Computed values

Within DFT-r2SCAN, Zr3RuGa3Ge2 (space group P-62m) is found to have a distance to the convex hull of 86 meV/atom, a cohesion energy of 5.04 eV atom⁻¹, a D(E_F) of 0.59 per eV per atom, a band value of the electronic specific heat coefficient of 12.51 mJ/(mol K²) and a ρ_calc of 7.77 g cm⁻³.